Computed values

[r2SCAN+rVV10] LiBaP (P6₃/mmc, No. 194), 300 K: median free path (heat carriers) = 54 nm, median speed (heat carriers) = 2.5 km/s, median lifetime (heat carriers) = 19 ps
[r2SCAN meta-GGA] SrVHTeO₆ (P2₁/c, No. 14), 300 K: median free path (heat carriers) = 13 nm, median speed (heat carriers) = 2.2 km/s, median lifetime (heat carriers) = 6.0 ps
[r2SCAN+U] Ni-diopside (CaNiSi₂O₆), 600 K: median free path (heat carriers) = 9.6 nm, median speed (heat carriers) = 3.8 km/s, median lifetime (heat carriers) = 2.4 ps
[r2SCAN meta-GGA] wolframite-type zinc tungstate, 600 K: median free path (heat carriers) = 4.1 nm, median speed (heat carriers) = 2.6 km/s, median lifetime (heat carriers) = 1.8 ps
[r2SCAN+rVV10] alphaII-vanadyl phosphate, 300 K: median free path (heat carriers) = 12 nm, median speed (heat carriers) = 3.2 km/s, median lifetime (heat carriers) = 4.0 ps
[r2SCAN+rVV10] MgGa₂TeSe₃ (P1, No. 1), 300 K: median free path (heat carriers) = 83 nm, median speed (heat carriers) = 2.0 km/s, median lifetime (heat carriers) = 37 ps
[r2SCAN meta-GGA] NdY₃S₆ (P2₁/m, No. 11), 300 K: median free path (heat carriers) = 36 nm, median speed (heat carriers) = 2.6 km/s, median lifetime (heat carriers) = 13 ps
[r2SCAN+rVV10] Rb3FeS3 (Cmce), at 300 K: median free path (heat carriers) = 10 nm, median speed (heat carriers) = 1.7 km/s, median lifetime (heat carriers) = 4.8 ps
[r2SCAN+U] NiPdV₂O₈ (P-3m1, No. 164), 600 K: median free path (heat carriers) = 15 nm, median speed (heat carriers) = 3.0 km/s, median lifetime (heat carriers) = 4.1 ps
[r2SCAN+U] LaMnO4 (P21/c), at 300 K: median free path (heat carriers) = 14 nm, median speed (heat carriers) = 2.3 km/s, median lifetime (heat carriers) = 4.7 ps
[r2SCAN meta-GGA] Ba2SrSeO6 (Fm-3m), at 600 K: median free path (heat carriers) = 2.3 nm, median speed (heat carriers) = 2.4 km/s, median lifetime (heat carriers) = 1.4 ps
[r2SCAN meta-GGA] MoIr3 (P63/mmc), at 600 K: median free path (heat carriers) = 15 nm, median speed (heat carriers) = 2.2 km/s, median lifetime (heat carriers) = 7.5 ps
[r2SCAN+rVV10] Mg4MnTe4Se (I-4), at 300 K: median free path (heat carriers) = 190 nm, median speed (heat carriers) = 2.1 km/s, median lifetime (heat carriers) = 86 ps
[r2SCAN+rVV10] Au₃NbTe₄ (P-43m, No. 215), 300 K: median free path (heat carriers) = 160 nm, median speed (heat carriers) = 1.3 km/s, median lifetime (heat carriers) = 93 ps
[r2SCAN+rVV10] MgCdTe₂ (P-4m2, No. 115), 300 K: median free path (heat carriers) = 110 nm, median speed (heat carriers) = 1.7 km/s, median lifetime (heat carriers) = 62 ps
[r2SCAN meta-GGA] Rb₂LiPO₄ (Cmc2₁, No. 36), 300 K: median free path (heat carriers) = 7.9 nm, median speed (heat carriers) = 1.9 km/s, median lifetime (heat carriers) = 3.6 ps